DFT results

AgAlTe₂ (Pmn2₁, No. 31) was studied in rev-vdW-DF2, where its lowest optical-branch frequency at the BZ center (negative for an imaginary mode) equals 32.37 1/cm.
Within PET-OMat-S (machine-learned potential), TiTaCo₆ (Fm3̄m, No. 225) is found to have a lowest optical-branch frequency at the BZ center (negative for an imaginary mode) of 102.2 1/cm.
Within r2SCAN, KYCu₂O₄ (P4/mmm, No. 123) is found to have a calculated smallest direct gap of 0.98 eV.
Mg5Ga2 (C2/c) was studied in r2SCAN, where its abs. cross section per particle volume (small sphere in water, 400–700 nm) equals 8.6 μm²/μm³ and its abs. cross section per particle volume (small sphere in water, 700–1350 nm) equals 2.8 μm²/μm³.
Within r2SCAN, LaAg₄Zn₂ (I4/mmm, No. 139) is found to have a mean Bader basin volume V_Bader of La of 21.5 Å³, a mean Bader basin volume V_Bader of Ag of 20.2 Å³ and a mean Bader basin volume V_Bader of Zn of 15.5 Å³.
Within r2SCAN, ScIr₂Si₂ (I4/mmm, No. 139) is found to have a mean ε2 over 800–2500 nm (interband only, no Drude term) of 24.
Cs₃Y₂NpTe₆ (C2/m, No. 12) was studied in HSE06, where its calculated smallest direct gap equals 1.92 eV.
Within r2SCAN, ZrTiO₄ (P1, No. 1) is found to have a CBM effective mass of 7.00 m_0.
Within r2SCAN, Ca₂La₂Zn₃ (R3̄m, No. 166) is found to have a density of states at the Fermi level of 0.56 per eV per atom.
a (100)-oriented MgCd₂Se₂S surface (Cmc2₁, No. 36) (CdSe termination above MgS) was studied in r²SCAN+rVV10, where its specific surface energy equals 0.47 J m⁻².
HfAu₂ (I4/mmm, No. 139) (same cell size and shape as TiAu₂) was studied in r2SCAN (remark: without LO-TO splitting), where its ω_max(Γ) equals 173 1/cm.
A neutral actinium-site vacancy in Ac₃Al₂RhO₉ (P3̄m1, No. 164) (2d site at (1/3, 2/3, 0.84), Ac-rich limit) was studied in r2SCAN, where its unrelaxed defect formation energy equals 11.64 eV.